First-principles data

Within the study of a defect (r²SCAN+rVV10, against HSE06's band edges), a H_i center in spinel Sc2MgS4 is found to have a defect's formation energy in mid-gap, under the growth that favours it of 1.37 eV.

Within the study of a defect (r²SCAN, against HSE06's band edges), a Ca_Pr center in IrPrH6 (R-3m) is found to have a defect's formation energy in mid-gap, under the growth that favours it of 1.55 eV.

Within the study of a defect (r²SCAN, against HSE06's band edges), interstitial P in ScGa7N8 (Cm) is found to have a defect's formation energy in mid-gap, under the growth that favours it of 5.18 eV and an interstitial's formation energy in mid-gap, from its element of 4.41 eV.

Within the study of a defect (r²SCAN+rVV10, against HSE06's band edges), a P_S center in Al4Cd5S11 (C2) is found to have a defect's formation energy in mid-gap, under the growth that favours it of 1.21 eV.